Calculated properties

K2Zn2CrSe4 (C2/m) | r²SCAN+rVV10 | theoretical least direct gap: 1.56 eV
VWC (P3m1) | DFT-r2SCAN | shear modulus: 169 GPa | Young's modulus: 424 GPa
ordered MoSe1.6Te0.4, V_Se (q = 0) (site 7 of 8) in a sheet, 30-atom supercell, referenced to the pure elements | DFT (LDA) (remark: doubtful: it includes the strain energy of another functional's geometry) | formation energy: 3.17 eV
LaNiCuGa5 (Imm2) | DFT-r2SCAN | mean Bader basin volume (La): 22.4 Å³ | mean Bader basin volume (Ni): 14.9 Å³ | mean Bader basin volume (Cu): 15.1 Å³ | mean Bader basin volume (Ga): 16.9 Å³
NiIr2 (Cm) | r²SCAN+SOC | magnetic anisotropy constant: 4.95 MJ/m³ | magnetic anisotropy energy: 1.2 meV per magnetic atom | magnetic anisotropy field: 27 T | magnetic hardness parameter: 5.47 | bound on the energy product: 41 kJ/m³ | spin magnetisation: 0.46 T
Sc2NiCu (P4/mmm) | DFT-r2SCAN | width of hyperbolic range: 0.00 eV | mean interband ε2 from 800 to 2500 nm: 12
Nd2PdGa12 (P4/nbm) | DFT-r2SCAN | states at the Fermi level per eV per atom of its element (Nd 5d): 0.37 | states at the Fermi level per eV per atom of its element (Pd 4d): 0.11 | states at the Fermi level per eV per atom of its element (Ga 4s): 0.056 | states at the Fermi level per eV per atom of its element (Ga 4p): 0.16
Rb2Cu(CO3)2 (C2/m) | r²SCAN+U | electrons per atom (filled shells, O 2p): 4.8 | band centre from the valence band top (filled shells, O 2p): -3.21 eV
Y3NiSi3 (C2/m) | DFT-r2SCAN | states at the Fermi level: 0.58 per eV per atom
LaMoN3 (Ama2) | rSCAN | volume: 16.2 Å³/atom
Y3AlO6 (R-3) | DFT-r2SCAN | rms displacement at 298 K (Y, c): 0.066 Å | rms displacement at 298 K (Y, perpendicular to c): 0.059 Å | rms displacement at 298 K (Al, c): 0.068 Å | rms displacement at 298 K (Al, perpendicular to c): 0.064 Å | rms displacement at 298 K (O, c): 0.077 Å | rms displacement at 298 K (O, perpendicular to c): 0.072 Å
AgScO2(01-12) (R-3m) with a lanthanum(111) (Fm-3m) overlayer | r²SCAN+rVV10 with HSE06 band edges (remark: this method failed a lab check: a barrier's change between two metals on one substrate) | electron barrier: 0.71 eV | hole barrier: 2.81 eV
lithium hexathiohypodiphosphate (P-3m1), Cl_S, Wyckoff site 6i, x = 0.23, y = 0.77, z = 0.24 | DFT-HSE06 | transition level above valence band (+1/0): 1.88 eV | transition level below conduction band (+1/0): 1.85 eV | transition level above valence band (0/-1): 1.90 eV | transition level below conduction band (0/-1): 1.83 eV
alpha-cadmium diphosphide, C_P, at (0.01, 0.73, 0.15), Wyckoff 4a | r²SCAN with HSE06 band edges | emission width at 300 K (electron capture at charge 0): 0.28 eV
amorphous Hf0.6Y0.22Al0.18O1.309N0.327 | r²SCAN+rVV10 (remark: a learned potential made the glass) | density: 7.68 g/cm³
crystalline ScTaN2 on amorphous HfO2 with 7 O/nm² between them | DFT-r2SCAN (remark: a learned potential made the glass) | work function of the parted electrode: 4.713 eV
PtSi(110)/Si0.5Ge0.5(111) interface with Bi substituted for Ge or Si, 0.63×10¹⁴ atoms/cm² | DFT-r2SCAN (remark: the Fermi level reaches a band edge; an idealized interface; this method failed its lab check) | shift of the electron barrier (doped less clean): -0.01 eV
PtSiSb (P21/c) | DFT-r2SCAN | field gradient Vzz (Si): -4.91 ×10²¹ V/m² | field gradient's asymmetry (Si): 0.82 | field gradient Vzz (Sb): -11.3 ×10²¹ V/m² | field gradient's asymmetry (Sb): 0.93 | quadrupole coupling size (Sb): 148 MHz | highest NQR line (Sb): 39.6 MHz
Pr3InO (Pm-3m) | DFT-r2SCAN | interband ε2 (0.5 eV): 15 | interband ε2 (0.75 eV): 22 | interband ε2 (1 eV): 22 | interband ε2 (1.25 eV): 22 | interband ε2 (1.5 eV): 18 | interband ε2 (2 eV): 26
amorphous Si57N13H30 (2.088 g/cm3) | r²SCAN+rVV10 (remark: a learned potential made the glass; this method failed its lab check; its conductivities tend to be low) | Allen-Feldman thermal conductivity at 300 K: 0.551 W/(m K) | thermal diffusivity at 300 K: 0.315 mm²/s
diamond-cubic germanium (Fd-3m), (Li_i–C_Ge) defect complex | DFT-r2SCAN | binding energy (positive if they attract) (C_Ge(0) + Li_i(+1) → C_Ge–Li_i(+1)): -0.10 eV
Sr2Pt4Zn3Sb (P-4m2) | DFT-r2SCAN | permittivity at 633 nm (ε1): -7.7 | permittivity at 633 nm (ε2): 17
C20H28AuS6 (P-1) | r²SCAN+rVV10 | plasma frequency: 0.72 eV | rms Fermi velocity: 1.81 ×10⁵ m/s | resistivity times mean free path: 177 ×10⁻¹⁶ Ω m² | lowest plasma frequency: 0.01 eV | highest plasma frequency: 1.20 eV | resistivity times mean free path along best axis: 64.6 ×10⁻¹⁶ Ω m²
Pt4NiCu5 (P4/mmm), +2% biaxial strain in the (001) plane | DFT-PBEsol (remark: doubtful) | density of states within about 0.2 eV of the Fermi level: 1.092 states/eV per atom | spin polarisation near the Fermi level: -15.48 % | largest spin moment on one atom: 0.211 μB
Zn2BeWN4 (Pmn21) | DFT-r2SCAN | formation energy: -0.58 eV/atom
cadmium aluminate (Imma) | DFT-HSE06 | lattice constant a: 5.795 Å | lattice constant b: 6.036 Å | lattice constant c: 8.421 Å | density: 5.195 g/cm³ | mean distance to the nearest neighbour: 1.881 Å | shortest distance from Al to its first shell of neighbours: 1.785 Å
BaPb2Cl6 (P-31m) | r²SCAN+rVV10 | mean electron effective mass: 0.76 m_e
Ca2FeO3Br (P4/nmm) | r²SCAN+U+rVV10 | elastic constant (C11): 156 GPa | elastic constant (C12): 82.1 GPa | elastic constant (C13): 26.0 GPa | elastic constant (C33): 47.4 GPa | elastic constant (C44): 31.0 GPa | elastic constant (C66): 72.9 GPa
CaCuO2 (Cmmm) | DFT-r2SCAN | electrons per atom (filled shells, Cu 3d): 9.3 | band centre from the valence band top (filled shells, Cu 3d): -2.94 eV | electrons per atom (filled shells, O 2p): 5.3 | band centre from the valence band top (filled shells, O 2p): -3.38 eV
Hf3ZrO8 (P-1), O vacancy, site 2i at 0.43 0.35 0.83 | r²SCAN with HSE06 band edges (remark: further charges may be stable) | zero phonon line (hole capture at charge +1): 3.47 eV | relaxation energy (hole capture at charge +1): 1.10 eV | mean phonon energy (hole capture at charge +1): 51 meV | lower bound on the Huang Rhys factor (hole capture at charge +1): 21.4 | classical barrier to nonradiative capture (hole capture at charge +1): 1.27 eV | emission peak if radiative (hole capture at charge +1): 2.37 eV
MgInO(BO3) (Pnma) | DFT-HSE06 | theoretical least direct gap: 4.45 eV
double perovskite Sr2EuSbO6 | DFT-r2SCAN | largest atomic moment: 5.91 μB | magnetisation: 0.48 T | lead of parallel spins over the best other order: 2 meV per magnetic atom